[r2SCAN] Sc3BeB5 (space group P-62m): net moment = 0.00 μB/formula unit
[r2SCAN+rVV10] Y2TeS2 (space group Immm): net moment = 0.00 μB per formula unit
[r2SCAN] Rh₆PbSbAs₃ (space group P6̄m2, hexagonal): magnetic moment per formula unit = 0.00 μB
[r2SCAN+U] V3B7O13I (space group F-43c) (remark: the magnetic order is undecided): total magnetic moment per formula unit = 9.00 μB
[r2SCAN+rVV10] Na2ZrI6 (space group R-3): magnetic moment per formula unit = 0.00 μB
[r2SCAN] V4SiSe4S4 (space group F-43m): net magnetic moment per formula unit = 0.00 μB
[r2SCAN+rVV10] BaLa₂Sn₂Se (space group Pmmn, orthorhombic): net moment per formula unit = 0.00 μB
[r2SCAN] Zn₄Ta₂O₉ (space group P3̄c1, trigonal): net moment per formula unit = 0.00 μB
[r2SCAN+U] Cr₂F₅ (chromium(II,III) fluoride) (space group Imma, orthorhombic) (remark: the magnetic order is undecided): net moment per formula unit = 0.00 μB
[r2SCAN] Ti₄NbSiSb₂ (space group I4/mcm, tetragonal): total spin moment = 0.00 μB/formula unit
[r2SCAN+U] MnH2P2O7 (space group C2/c): total spin moment = 0.00 μB per formula unit
[r2SCAN] TaAl₂ (space group Pnma, orthorhombic): magnetic moment = 0.00 μB/formula unit
[r2SCAN] ZnMn₄S₈ (space group R3̄m, rhombohedral): net magnetic moment per formula unit = 4.46 μB
[r2SCAN+U] NiCoF₆ (space group R3̄, rhombohedral): total magnetic moment = 7.00 μB per formula unit
[r2SCAN+rVV10] CsK₂As₇ (space group P1̄, triclinic): net magnetic moment = 0.00 μB/formula unit
[r2SCAN] Na₄Y₃NpS₈ (space group R3̄m, rhombohedral): magnetic moment = 4.0 μB per formula unit
[r2SCAN+rVV10] K₂AsTe₃ (space group P2₁/c, monoclinic): magnetic moment per formula unit = 0.00 μB
[PBE] L12 FeNi₃ (space group Pm3̄m, cubic): magnetic moment = 4.83 μB per formula unit
[N12] Mo₃Co₃Cu (space group R3m, rhombohedral) (remark: another spin order may be lower): net magnetic moment = 1.84 μB per formula unit
[r2SCAN+rVV10] CaSn₄Se₅ (space group R3̄m, rhombohedral): net magnetic moment per formula unit = 0.00 μB
[r2SCAN+D3(BJ)-ATM] C₄H₁₂Cl₂CuN₂₀ (space group P4nc, tetragonal): magnetic moment = 1.00 μB per formula unit
[r2SCAN] LuMn₂Al₅ (space group I4/mmm, tetragonal): net magnetic moment = 0.00 μB per formula unit
[PBEsol] La₂OsO₅ (space group I4/m, tetragonal): net magnetic moment per formula unit = 0.00 μB
[r2SCAN+U] MnNb3O6 (space group C2/m): magnetic moment = 0.00 μB per formula unit
[r2SCAN+rVV10] Ti2SiC (space group P63/mmc): magnetic moment = 0.00 μB/formula unit
[PBE] AuBiV2O6 (space group Pmm2) (remark: another spin order may be lower): magnetic moment = 1.42 μB per formula unit
[PBE] LaAuTe (space group Pnma, orthorhombic): magnetic moment per formula unit = 0.00 μB
[r2SCAN] Eu2SiS4 (space group P21): magnetic moment = 14.0 μB/formula unit
[PBE] LuPt₂Cu (space group Fm3̄m, cubic): total spin moment per formula unit = 0.00 μB
[PBE] Li2AuTl (space group F-43m): magnetic moment = 0.00 μB/formula unit
[r2SCAN+rVV10] Pb₂CdO₂I₂ (space group C2/m, monoclinic): total spin moment = 0.00 μB per formula unit
[PBEsol] CoCu (space group C2/m, monoclinic) (remark: another spin order may be lower): total magnetic moment per formula unit = 1.55 μB